W2Al5 [P4/mbm]
functional: DFT (r2SCAN)
absorptive part of the interband relative permittivity at 3 eV: 11
absorptive part of the interband relative permittivity at 5 eV: 14